## Rb2TlScCl6 (P4/mmm), on the lattice of Cs2TlScCl6
rev-vdW-DF2 results
DOS within ~0.2 eV of E_F: 0.173 states/eV per atom

## Sc₃CuO (Cmcm)
DFT-LDA results
DOS within ~0.2 eV of E_F: 0.886 states/eV per atom

## Sc₅Cr (Cmmm)
r2SCAN meta-GGA results
remark: not the ground state
DOS within ~0.2 eV of E_F: 1.295 states/eV per atom
degree of spin polarisation around E_F: -6.34 %
max. atomic spin moment m_s: 3.627 μ_B

## PrNiC₂ (Amm2)
r2SCAN meta-GGA results
DOS within ~0.2 eV of E_F: 0.505 states/eV per atom
average v_F: 2.184 10⁵ m/s
degree of spin polarisation around E_F: 33.69 %
max. atomic spin moment m_s: 2.041 μ_B